DFT results

[DFT (r2SCAN)] Y3Ni (Pnma, #62), (0 1 0) surface (remark: on (010), with the saddle 0.95 eV below the gas): energy barrier for dissociating gaseous H2O on the surface (r²SCAN) = 0.00 eV